## Ba2AgAu3Zn4 [P-4m2]
r²SCAN results
energy above hull: 18 meV/atom
cohesive energy: 2.78 eV/atom
states at Fermi level: 0.43 per eV per atom
unenhanced Sommerfeld coefficient: 10.1 mJ/(mol K²)
density: 9.03 g/cm³
formation energy with spin-orbit coupling: -0.477 eV/atom

## MnHfC [P-62m, #189]
r²SCAN results
energy above hull: 470 meV/atom
cohesive energy: 5.99 eV/atom
states at Fermi level: 0.33 per eV per atom
unenhanced Sommerfeld coefficient: 2.37 mJ/(mol K²)
density: 12.24 g/cm³
formation energy with spin-orbit coupling: -0.257 eV/atom